Computed values

Calculations on Ca3NSb (space group Pm-3m) with r2SCAN yield a conventional cell volume (5 atoms) of 114.8 Å³.
Calculations on CaFeO4 (space group I41/a) with r2SCAN yield a unit cell volume of 293.8 Å³ and a number of atoms in the cell of 24.
With r2SCAN+rVV10, we obtain for C29H29NO8S2 (space group P1) a unit cell volume of 674.1 Å³, a number of formula units Z of 1 and a volume per atom of 9.770 Å³.
With r2SCAN+rVV10, we obtain for Sr4Nb3O10 (space group P21/c) a conventional cell volume of 462.7 Å³ and a number of atoms in the cell of 34.